Calculated properties

Crystal; Space group; Functional; Remark; Magnetic moment [μB/formula unit]
K₂TaRuO₆; Fm3̄m; DFT (PBEsol); not the ground state; 1.33